{"compound": "TiGe", "space_group": "F-43m", "method": "PET-OMat-S (machine-learned potential)", "unit-cell volume [Å³]": 199.9, "number of atoms in the cell": 8}
{"compound": "C", "space_group": "Immm", "method": "r2SCAN+rVV10", "unit-cell volume [Å³]": 1230, "number of atoms in the cell": 120}
{"compound": "NbWAl6", "space_group": "Cmmm", "method": "r²SCAN", "unit-cell volume [Å³]": 735.1, "number of atoms in the cell": 48}
{"compound": "Y2SeSTe", "space_group": "Imm2", "method": "r²SCAN", "unit-cell volume [Å³]": 312.6, "number of atoms in the cell": 10, "volume per atom [Å³]": 31.26}
{"compound": "rubidium nitride (RbN3)", "space_group": "P4/mmm", "method": "HSE06", "unit-cell volume [Å³]": 80.82, "number of atoms in the cell": 4, "volume per atom [Å³]": 20.21}
{"compound": "TiNb2ON4", "space_group": "Cmc2_1", "method": "r²SCAN", "unit-cell volume (Z = 4) [Å³]": 396.5, "volume per atom [Å³]": 12.39}
{"compound": "Ru4SnSi3", "space_group": "R3", "method": "MACE-MPA-0 (machine-learned potential)", "unit-cell volume (hexagonal axes, 24 atoms) [Å³]": 345.7}
{"compound": "intermetallic YZr5", "space_group": "P-62m", "method": "r²SCAN", "unit-cell volume [Å³]": 148.1, "number of formula units Z": 1}